1. K₂ThGe₂O₆ in No. 12: r2SCAN shifted to the HSE06 gap refractive index at long wavelengths 1.79, electronic permittivity 3.21, refractive index at 589 nm 1.82, birefringence at long wavelengths 0.013, birefringence at 589 nm 0.018, Abbe number 37
2. sodium manganate(VII) in No. 14: HSE06 hybrid DFT theoretical band gap 3.12 eV
3. Ta₃B₂ in No. 65: r2SCAN meta-GGA shear modulus 185 GPa, Young's modulus 454 GPa
4. TaAuZn2 in P4/mmm: r2SCAN meta-GGA states at the Fermi level 0.28 per eV per atom